When the Cs-Tl-Bi compound Cs2TlBi (space group C2/c) is calculated with DFT-PBE, the ρ is 5.22 g/cm3, the energy relative to competing phases is 1 meV atom⁻¹, the cohesive energy per atom is 1.78 eV per atom and the density of states at the Fermi energy is 0.18 per eV per atom.